DFT results

Q: What does r2SCAN+U+rVV10 give for Tl₃MoCl₅ (space group Cmcm, orthorhombic)?
A: The magnetic moment per formula unit is 0.00 μB.

Q: What does DFT (r2SCAN) give for Ta₃Rh₂IrSn₃ (space group Imm2, orthorhombic)?
A: The net magnetic moment is 0.00 μB/formula unit.

Task: estimate the r2SCAN+D3 result for tetragonal KCuF₃ (space group I4/mcm, tetragonal) (remark: in its own antiferromagnetic order).
Answer: total spin moment per formula unit 0.00 μB

Q: What does DFT (r2SCAN) give for BaCu₂Ga₂ (space group C2/c, monoclinic)?
A: The total magnetic moment is 0.00 μB/formula unit.

Task: estimate the r2SCAN+U result for Ca5Ti5Ge2F38 (space group P-1).
Answer: magnetic moment 0.00 μB per formula unit

Task: estimate the DFT (r2SCAN) result for RbMgBO₃ (space group C2/m, monoclinic).
Answer: magnetic moment 0.00 μB/formula unit

Task: estimate the r2SCAN+rVV10 result for CsPO₃ (space group P2₁2₁2₁, orthorhombic).
Answer: net moment per formula unit 0.00 μB

Task: estimate the r2SCAN+rVV10 result for CsLi₂BAs₂ (space group I4/mmm, tetragonal).
Answer: magnetic moment 0.00 μB/formula unit

Q: What does DFT (r2SCAN) give for CaNiCo2O6 (space group Cm)?
A: The magnetic moment is 0.00 μB per formula unit.

Task: estimate the DFT (PBEsol) result for Co3NiBeB3 (space group Pm).
Answer: magnetic moment per formula unit 0.00 μB

Task: estimate the DFT (r2SCAN) result for Au2In2Sn (space group P63/mmc).
Answer: total spin moment 0.00 μB/formula unit

Task: estimate the r2SCANh result for Ag₂₄SbP₇Se₃₂ (space group Cm, monoclinic).
Answer: net magnetic moment 0.00 μB per formula unit

Q: What does r2SCAN+rVV10 give for Ge₄Se₃S (space group Pmn2₁, orthorhombic)?
A: The total magnetic moment is 0.00 μB/formula unit.

Q: What does r2SCAN+D3(BJ) give for CuF₂ (space group Pbca, orthorhombic)?
A: The total magnetic moment is 0.00 μB per formula unit.

Task: estimate the DFT (r2SCAN) result for La₂Pd₂Pb (space group P4/mbm, tetragonal).
Answer: total moment μ_tot 0.00 μB per formula unit

Task: estimate the r2SCAN+rVV10 result for La₆Ir₃Ag (space group P2₁/m, monoclinic).
Answer: total magnetic moment per formula unit 0.00 μ_B

Task: estimate the SCAN+rVV10 result for NpIr2 (space group R-3m).
Answer: total magnetic moment per formula unit 0.00 μ_B

Task: estimate the HSEsol result for RbLiZnS2 (space group I-4m2).
Answer: net magnetic moment 0.00 μB/formula unit

Task: estimate the r2SCAN+U result for Fe₆InRh₅O₁₈ (space group P3, trigonal) (remark: the magnetic order is undecided).
Answer: magnetic moment 10.00 μB/formula unit

Q: What does r2SCAN+rVV10 give for VCo₂Sn (space group Fm-3m, cubic)?
A: The magnetic moment is 3.0 μB/formula unit.

Task: estimate the r2SCAN+D4 result for TaSeS (space group P3m1, trigonal).
Answer: total magnetic moment per formula unit 0.00 μB

Q: What does r2SCAN+U give for alpha-MnMoO₄ (space group C2/m, monoclinic)?
A: The magnetic moment per formula unit is 0.00 μB.

Task: estimate the DFT (PBEsol) result for La3FeAl2O9 (space group Cmmm) (remark: another spin order may be lower).
Answer: net magnetic moment 1.25 μB per formula unit

Q: What does DFT (r2SCAN) give for LiCe₂MnS₅ (space group Cmc2₁, orthorhombic)?
A: The magnetic moment is 0.00 μB/formula unit.